compound  space group  functional  shortest Ni–Ni distance [Å]  first-neighbor distance r(W–Ni) [Å]  first-neighbor distance r(Ni–Au) [Å]
AuNi$_{6}$W  P4/mmm  DFT-r2SCAN  2.50  2.50  2.56